| Compound | Symmetry | System | Functional | Remark | Result |
|---|---|---|---|---|---|
| C8H5F | P21 | - | r2SCAN+rVV10 | - | 11 component of the elastic stiffness tensor in Voigt notation 14.0 GPa; 12 component of the elastic stiffness tensor in Voigt notation 5.8 GPa; 13 component of the elastic stiffness tensor in Voigt notation 6.7 GPa; 22 component of the elastic stiffness tensor in Voigt notation 15.6 GPa; 23 component of the elastic stiffness tensor in Voigt notation 10.4 GPa; 33 component of the elastic stiffness tensor in Voigt notation 22.7 GPa |
| CaTi2Pd9 | P4/mmm | - | r2SCAN meta-GGA | - | shear modulus 65.4 GPa; Young's modulus E 172 GPa; lateral contraction ratio ν 0.31; density 9.76 g/cm3; modulus of hydrostatic compression 155 GPa; universal elastic anisotropy index 0.61 |
| La3Pd3Ge | Imm2 | - | r2SCAN meta-GGA | - | spectral reflectance R(λ) at 450 nm 46 %; spectral reflectance R(λ) at 550 nm 51 %; spectral reflectance R(λ) at 633 nm 57 %; spectral reflectance R(λ) at 650 nm 58 % |
| SrFeCoSi2 | I-4m2 | +0.75% biaxial strain in the (001) plane | HISS | - | calculated bandgap 0.0 eV |
| Ta2W3 | P4/mmm | - | HSE06 hybrid DFT | - | calculated bandgap 0.0 eV |
| Mg3Pd2Zn2Ga4 | P-3m1 | - | r2SCAN meta-GGA | - | wavelength at the reflectance minimum 580 nm; reflectance at the dip minimum 58 % |
| CsCa(NO2)3 | R3 | - | r2SCAN meta-GGA | - | in-plane (ab) hole effective mass 13 m0; mh* along c 4.5 m0 |
| Ti2V4CoGa3 | R-3m | - | r2SCAN meta-GGA | - | compression modulus 132 GPa |
| Sr3LiPd3 | Cmcm | +3.6% shear strain between [010] and [100] | SevenNet-l3i5 (machine-learned potential) | - | energy relative to the unstrained structure 1.811 meV per atom; shear stress 0.619 GPa |
| ZrPtGe | F-43m | - | r2SCAN meta-GGA | - | electron Fröhlich coupling constant 0.285; Eb (electron polaron) 7.5 meV; electron polaron mass 1.2 m0; hole Fröhlich coupling constant 0.235; polaron binding energy Ep (holes) 6.2 meV; polaron mass for holes 0.76 m0 |
| CrIr2 | P-62m | (10-10) facet, 12.4 Å film | r2SCAN meta-GGA | - | density of electronic states g(E) within roughly 0.2 eV on either side of the Fermi level 0.903 states/eV per atom; spin polarisation of the electronic states near the Fermi level 23.46 %; largest on-site spin moment 3.196 μB |
| SmAuAs2 | Pnma | - | r2SCAN meta-GGA | - | interband ε2 at 0.5 eV 18; interband ε2 at 0.75 eV 18; interband ε2 at 1 eV 14; interband ε2 at 1.25 eV 19; interband ε2 at 1.5 eV 19; interband ε2 at 2 eV 20 |
| W2RhPt2 | C2/m | - | r2SCAN meta-GGA | - | ρλ along the worst axis 16.7 ×10⁻¹⁶ Ω m² |
| ZrMn2Pd9 | P4/mmm | +2.4% uniaxial strain along [100] | GGA-PBEsol | - | density of electronic states g(E) within roughly 0.4 eV on either side of the Fermi level 0.742 states/eV per atom; spin polarisation of the electronic states near the Fermi level 10.26 %; largest on-site spin moment 3.824 μB; energy relative to the unstrained structure 3.325 meV per atom; uniaxial stress σ (positive in tension) 3.092 GPa |
| NaCm(SO4)2 | P-1 | - | r2SCAN meta-GGA | - | size of the spin moment μS per curium atom with spin-orbit interaction included 6.31 μB |
| Sr2Ag2IrO6 | C2/m | - | r2SCAN meta-GGA | - | electron density-of-states effective mass 4.8 m0; CB effective density of states at 300 K 2.6e+20 per cm³; energy separation to the next conduction band of the same spin 0.34 eV; mh* 2.1 m0; valence band DOS mass 2.2 m0; hole effective density of states (Nv) at 300 K 8.2e+19 per cm³ |
| V2MoSe6 | C2/m | - | r2SCAN+rVV10 | - | maximum local magnetic moment 0.86 μB; μ0M 0.00 T; abs(P(EF)) 0.00 %; FM stabilisation energy against the most favourable competing order -16 meV per magnetic atom |
| Sc4V2In3N3 | C2/c | - | r2SCAN meta-GGA | - | number of electrons in occupied 3d states per Sc atom 1.7; barycentre of the filled part of the Sc 3d band referenced to the Fermi energy -2.70 eV; number of electrons in occupied 3d states per V atom 3.7; barycentre of the filled part of the V 3d band referenced to the Fermi energy -1.82 eV; number of electrons in occupied 5s states per In atom 1.2; barycentre of the filled part of the In 5s band referenced to the Fermi energy -5.52 eV |
| KSnPS4 | P2_1/c | - | r2SCAN meta-GGA | - | rms displacement of K along the a axis at 298 K 0.219 Å; K rms displacement from equilibrium along b, ⟨u_b²⟩^(1/2), at 298 K 0.238 Å; rms displacement of K along c at 298 K 0.190 Å; rms displacement of Sn along the a axis at 298 K 0.158 Å; Sn rms displacement from equilibrium along b, ⟨u_b²⟩^(1/2), at 298 K 0.143 Å; rms displacement of Sn along c at 298 K 0.161 Å |
| BaPdGa | P2_13 | - | r2SCAN meta-GGA | - | interband ε2 at 3 eV 9.5; interband ε2 at 5 eV 3.2 |
| post-perovskite calcium stannate | - | - | r2SCAN meta-GGA | - | formation energy -2.5 eV atom⁻¹ |
| diamond cubic Si | Fd-3m | N on Si's site next to S on Si's site | HSE06 hybrid DFT | - | binding energy for Fermi energy at the valence band edge (positive means attraction) 1.72 eV; binding energy for Fermi energy at mid-gap (positive means attraction) 2.73 eV; binding energy for Fermi energy at the conduction band edge (positive means attraction) 2.36 eV; binding energy for neutral pair from neutral constituents (positive means attraction) 2.58 eV |
| tetradymite-type Sb2Te2Se | - | at 300 K | r2SCAN+rVV10 | - | median vg (heat carriers, highest-κ direction) 1.3 km s⁻¹; median relaxation time of heat-carrying phonons along the highest-κ direction 11 ps |
| LaRuPbSi | P2_1/m | - | MACE-MPA-0 (machine-learned potential) | - | V/N 23 Å3/atom |
| ordered K0.5Rb0.5LiTe | P4mm | - | r2SCAN meta-GGA | - | compression modulus 20 GPa |
| Pb2Ti3O8 | C2/m | Ti_Pb | r2SCAN+rVV10 with HSE06 band edges | - | no. of unpaired e⁻ (charge +2) 0.00; no. of unpaired e⁻ (charge +1) 1 |
| strontium nitride chloride (Sr2NCl) | R-3m | at 600 K | r2SCAN meta-GGA | - | wavenumber below which modes carry 50% of the heat in a polycrystal with 100 nm grains 81 cm-1; wavenumber below which modes carry 90% of the heat in a polycrystal with 100 nm grains 156 cm-1 |
| Ba2Fe2Si2C | C2/m | - | r2SCAN meta-GGA | - | 11 component of the elastic stiffness tensor in Voigt notation 117 GPa; 12 component of the elastic stiffness tensor in Voigt notation 6.6 GPa; 13 component of the elastic stiffness tensor in Voigt notation 24.2 GPa; 22 component of the elastic stiffness tensor in Voigt notation 100 GPa; 23 component of the elastic stiffness tensor in Voigt notation 31.3 GPa; 33 component of the elastic stiffness tensor in Voigt notation 66.8 GPa |
| AlGa2P2Sb | Cm | - | DFT-LDA | without LO-TO splitting | top zone-centre optical mode 433 cm-1 |
| cesium tetrafluoromanganate(II) (Cs2MnF4) | I4/mmm | - | N12 | - | V/N 19 Å3/atom |
| trigonal BeF2(10-10)/monoclinic ScTaO4(010) heterojunction | - | - | r2SCAN+rVV10 with HSE06 band edges | - | VBO (BeF2 relative to ScTaO4) -2.36 eV; CBO (BeF2 relative to ScTaO4) 2.92 eV |
| rosiaite-type manganese antimonate | - | (11-20) facet, 7.8 Å film | HSE06 hybrid DFT | - | surface electron affinity χ 5.7 eV |